Crystal  Space group  Theory  Result
triclinic La4Co3NiO10  P-1  PBEsol  conventional cell volume 217.7 Å³; number of formula units Z 1; volume per atom 12.09 Å³
rock-salt SrPo  -  PBE  conventional cell volume (8 atoms) 325.4 Å³; volume per atom 40.68 Å³
In2Al2N3As  R3m  PBEsol  conventional cell volume (hexagonal axes, 24 atoms) 368.4 Å³; volume per atom 15.35 Å³
tetragonal BaVSi2O7  I4/m  r²SCAN+U  conventional cell volume (Z = 4) 571.6 Å³; volume per atom 12.99 Å³
monoclinic CoIr2Te6  C2/m  r²SCAN  conventional cell volume 425.2 Å³; number of atoms in the cell 18; volume per atom 23.62 Å³
hexagonal K6BeO4  P63mc  r²SCAN+rVV10  conventional cell volume 364.1 Å³; number of atoms in the cell 22
La4Y3ScO12  P-1  PBEsol  conventional cell volume 289.8 Å³; number of atoms in the cell 20
rhombohedral Cu3TaS3Te  R3m  TM  conventional cell volume (hexagonal axes) 505.5 Å³; number of formula units Z 3
beta1-K2UF6  -  r²SCAN  conventional cell volume 137.6 Å³; number of formula units Z 1; volume per atom 15.29 Å³
monoclinic Cd3Hg3S2Te4  Pm  PBEsol  conventional cell volume (Z = 1) 374.4 Å³
monoclinic Ba3Cd2Sb4  C2/m  WC  conventional cell volume 609.5 Å³; number of atoms in the cell 18
BeTi2O4  Fd-3m  PBE  conventional cell volume (56 atoms) 524.7 Å³
orthorhombic HfC  Immm  PBE  conventional cell volume (4 atoms) 49.92 Å³
hexagonal SrPtAs  P63/mmc  SCAN  conventional cell volume (Z = 2) 140.0 Å³
tetragonal La6Fe11Al3  I4cm  r²SCAN  conventional cell volume 1626 Å³; number of atoms in the cell 80
trigonal Mo3SnS7Se  P3m1  vdW-DF-cx  conventional cell volume (Z = 1) 228.9 Å³; volume per atom 19.07 Å³
RuNi3GeSi3  R3  PBEsol  conventional cell volume (hexagonal axes, 24 atoms) 284.3 Å³
alpha-Zr  P63/mmc  PBEsol  conventional cell volume (2 atoms) 44.97 Å³; volume per atom 22.49 Å³
tetragonal LiCoMn2S4  I-42m  r²SCAN  conventional cell volume 316.2 Å³; number of formula units Z 2
Al2AsSb  R3m  WC  conventional cell volume (hexagonal axes) 315.4 Å³; number of formula units Z 3; volume per atom 26.28 Å³
tetragonal LiInTe2  P4/mmm  MACE-MPA-0 (machine-learned potential)  conventional cell volume (Z = 1) 113.5 Å³; volume per atom 28.38 Å³
hexagonal Hf3ZnC2  P63/mmc  r²SCAN  conventional cell volume (Z = 2) 181.0 Å³
hexagonal Sc2AgSe  P63/mmc  r²SCAN  conventional cell volume (8 atoms) 169.8 Å³; volume per atom 21.22 Å³
SrCaO2  P4/mmm  AM05  conventional cell volume 61.99 Å³; number of atoms in the cell 4; volume per atom 15.50 Å³